First-principles data

Task: estimate the r2SCAN+SOC result for CuIn$_2$PSe$_2$ in I$\bar{4}$m2, tetragonal.
Answer: cell volume V 299.6 Å³ and number of formula units Z 2

Task: estimate the DFT-PBEsol result for LuGaO3 in Pm-3m.
Answer: cell volume V 53.79 Å³, number of atoms in the cell 5 and volume per atom 10.76 Å³

Q: What does WC give for MgGa2Ge in P4/mmm?
A: The cell volume V (Z = 1) is 73.97 Å³ and the volume per atom is 18.49 Å³.

Task: estimate the DFT-r2SCAN result for La$_3$Ag$_2$In$_2$ intermetallic in C2/m, monoclinic.
Answer: cell volume V (Z = 2) 415.1 Å³

Q: What does DFT-r2SCAN give for Ti5Ga3 in I4/mcm?
A: The cell volume V is 518.1 Å³ and the number of atoms in the cell is 32.

Task: estimate the PET-MAD-S 1.6+D3(BJ) (machine-learned potential) result for Al$_2$PAs in R3m, rhombohedral.
Answer: cell volume V (hexagonal axes) 256.6 Å³, number of formula units Z 3 and volume per atom 21.39 Å³

Task: estimate the PET-OMat-S (machine-learned potential) result for Ti3NbCo4 in R-3m.
Answer: cell volume V (hexagonal axes) 324.0 Å³ and number of formula units Z 3

Task: estimate the PET-OMat-S (machine-learned potential) result for the platinum palladium nickel silicide PtPd$_2$NiSi$_4$ in Pm, monoclinic.
Answer: cell volume V 115.4 Å³ and number of formula units Z 1

Task: estimate the r2SCAN+D4 result for InGa$_3$PBi$_3$ in Amm2, orthorhombic.
Answer: cell volume V 480.5 Å³ and number of formula units Z 2

Task: estimate the DFT-PBEsol result for NiCuAl intermetallic in P3m1, trigonal.
Answer: cell volume V 36.10 Å³, number of atoms in the cell 3 and volume per atom 12.03 Å³

Q: What does r2SCANh give for La$_3$ONSe$_2$ in C2/m, monoclinic?
A: The cell volume V (28 atoms) is 677.9 Å³.

Q: What does DFT-r2SCAN give for YAgF4 in P3?
A: The cell volume V is 231.7 Å³ and the number of formula units Z is 3.

Q: What does CHGNet 0.3.0 (machine-learned potential) give for zinc-blende AlAs in F-43m?
A: The cell volume V (8 atoms) is 188.5 Å³.

Task: estimate the DFT-r2SCAN result for YWF6 in Fm-3m.
Answer: cell volume V (Z = 4) 599.6 Å³ and volume per atom 18.74 Å³

Q: What does DFT-r2SCAN give for the tantalum niobium carbide TaNbC$_2$ in P6$_3$/mmc, hexagonal?
A: The cell volume V is 89.20 Å³ and the number of formula units Z is 2.

Q: What does r2SCAN+D3(BJ) give for monoclinic CsK$_{2}$RbAu$_{2}$P$_{2}$ in Pm?
A: The cell volume V is 239.3 Å³ and the number of atoms in the cell is 8.

Task: estimate the DFT-r2SCAN result for the cesium lithium copper phosphide CsLiCuP in R3m, rhombohedral.
Answer: cell volume V (hexagonal axes) 280.8 Å³ and number of formula units Z 3

Q: What does DFT-PBE give for Cd$_2$BiAsTe$_6$ in P31m, trigonal?
A: The cell volume V is 325.6 Å³ and the number of formula units Z is 1.

Task: estimate the DFT (LDA) result for ScZnGaAl in Pmmm.
Answer: cell volume V (4 atoms) 62.74 Å³

Q: What does r2SCAN+rVV10 give for the rubidium zinc selenide Rb$_2$Zn$_{13}$Se$_{14}$ in P$\bar{4}$m2, tetragonal?
A: The cell volume V (29 atoms) is 678.0 Å³ and the volume per atom is 23.38 Å³.

Q: What does PET-OMat-S (machine-learned potential) give for ordered Cd$_{0.5}$Zn$_{0.5}$S in Cm, monoclinic?
A: The cell volume V is 368.9 Å³ and the number of atoms in the cell is 16.

Task: estimate the AM05 result for MgAgAs-type ScAuSn.
Answer: cell volume V 264.4 Å³, number of atoms in the cell 12 and volume per atom 22.03 Å³

Q: What does DFT-PBEsol give for NaSbTe2 in P3m1?
A: The cell volume V is 152.7 Å³ and the number of atoms in the cell is 4.

Task: estimate the PET-OMat-S (machine-learned potential) result for In$_2$Al$_6$As$_7$P in P3m1, trigonal.
Answer: cell volume V 393.6 Å³, number of formula units Z 1 and volume per atom 24.60 Å³

Task: estimate the DFT-PBE result for the gallium aluminum nitride GaAlN$_2$ in Cm, monoclinic.
Answer: cell volume V 179.1 Å³ and number of formula units Z 4

Task: estimate the r2SCAN+rVV10 result for CsCrP$_2$SeS$_6$ in C2, monoclinic.
Answer: cell volume V (Z = 2) 565.4 Å³

Q: What does DFT-r2SCAN give for Li2CaLuMgAlN4 in Pc?
A: The cell volume V (Z = 8) is 905.6 Å³.

Q: What does DFT-PBE give for the lithium tin arsenide Li$_8$SnAs in P$\bar{3}$m1, trigonal?
A: The cell volume V is 346.0 Å³ and the number of formula units Z is 2.

Task: estimate the DFT-r2SCAN result for NpAm6O12 in R-3.
Answer: cell volume V (hexagonal axes, Z = 3) 863.0 Å³

Q: What does DFT-r2SCAN give for In2Ga4Al in Cmmm?
A: The cell volume V (Z = 2) is 281.5 Å³.

Task: estimate the SCAN+rVV10 result for HoPd2Si2 in #139.
Answer: cell volume V 164.7 Å³ and number of formula units Z 2

Task: estimate the DFT-PBEsol result for the lithium titanium vanadium oxide LiTiV$_2$O$_6$ in Cm, monoclinic.
Answer: cell volume V 206.2 Å³ and number of formula units Z 2